bond-order (force field) gives Cd₃SeTe₂ (P3m1) a volume of the unit cell of 381.1 Å³ and a number of atoms in the cell of 12.
DFT (PBEsol) gives LuY (R3̄m) a volume of the unit cell (hexagonal axes) of 173.7 Å³ and a number of atoms in the cell of 6.
r2SCAN meta-GGA predicts that EuNiGeH₂ (P6₃/mmc) has a volume of the unit cell (10 atoms) of 126.8 Å³.
GFN1-xTB (tight binding) predicts that TaMo₃Se₈ (P6̄m2) (remark: doubtful: it relaxed to a cell whose proportions differ from the given one's by over 8%) has a volume of the unit cell of 237.9 Å³ and a number of atoms in the cell of 12.
DFT (PBEsol) gives Nb₆AlSn (Pm3̄) a volume of the unit cell (Z = 1) of 140.4 Å³ and a volume per atom of 17.55 Å³.
r2SCAN meta-GGA predicts that Sc₄ZrO (C2/c) has a volume of the unit cell (Z = 4) of 477.4 Å³ and a volume per atom of 19.89 Å³.
DFT (PBEsol) predicts that dicobalt germanide (Co₂Ge) (Pnma) has a volume of the unit cell (Z = 4) of 133.1 Å³.
GFN1-xTB (tight binding) predicts that Al4P3Sb (Cm) has a volume of the unit cell of 352.7 Å³ and a number of formula units Z of 2.